At the r2SCAN level, ordered Mg₀.₅Zn₀.₅Hf₀.₅Ti₀.₅Al₂ (space group #25) shows a cell volume V (8 atoms) of 132.0 Å³.